r2SCAN+rVV10 gives CaTiN2 (P4/nmm) a volume of the conventional unit cell of 106.7 Å³ and a number of atoms in the cell of 8.
HSE06 gives VZn3Ga3 (R-3m) a volume of the conventional unit cell (hexagonal axes) of 333.0 Å³ and a number of formula units Z of 3.
PET-OMat-S (machine-learned potential) gives Ir2ZnZr (I4/mmm) a volume of the conventional unit cell (8 atoms) of 127.6 Å³.
r2SCAN+D3(BJ) gives HfMoVS6 (P312) a volume of the conventional unit cell of 174.2 Å³, a number of atoms in the cell of 9 and a volume per atom of 19.36 Å³.
r2SCAN gives RbGdHgS3 (Cmcm) a volume of the conventional unit cell of 667.2 Å³ and a number of formula units Z of 4.
r2SCAN predicts that SrRhZnIn (R3m) has a volume of the conventional unit cell (hexagonal axes, 12 atoms) of 292.1 Å³.
vdW-DF-cx predicts that ordered NbTiGe0.5Si0.5 (P4mm) has a volume of the conventional unit cell (6 atoms) of 95.36 Å³.
PBE+U predicts that TlNiO2 (P6_3/mmc) has a volume of the conventional unit cell (Z = 4) of 223.5 Å³.